{"compound": "ZnCrN2", "space_group": "Pna21, #33", "method": "r²SCAN, harmonic", "r2SCAN phonon entropy Sph(298 K) [J/(mol K)]": 74.0, "r2SCAN maximum zone-center phonon frequency without the nonanalytic correction [1/cm]": 648, "largest-magnitude imaginary frequency in the r2SCAN phonon spectrum (shown as negative, 0 if none) [1/cm]": 0, "r2SCAN frequency of the lowest optical mode at Γ (negative values denote imaginary frequencies) [1/cm]": 113, "average phonon frequency (r2SCAN) [1/cm]": 373, "zero-point energy (r2SCAN) [meV/atom]": 69.4}